First-principles data

With MACE-MPA-0 (machine-learned potential), we obtain for rhombohedral In4P2AsSb [R3m] a conventional cell volume (hexagonal axes) of 709.9 Å³ and a number of formula units Z of 3.